First-principles data

AgF₄La in P-6m2 / PBEsol / cell volume (Z = 1) 77.65 Å³
Cd₂MgTe₃ in Cc / HISS+SOC / cell volume 824.4 Å³ / number of formula units Z 4
Al₂In₂P₃Sb in Cm / r2SCAN / cell volume 398.4 Å³ / number of formula units Z 2
HfZr4S3Se7 in P3m1 / r2SCAN+D3(BJ) / cell volume 369.2 Å³ / number of formula units Z 1 / volume per atom 24.61 Å³